{"formula": "ScGa₄AlSb₆", "sg": "P3m1", "xc": "PET-OMAD-S (machine-learned potential)", "unit-cell volume (Z = 1) [Å³]": 354.8}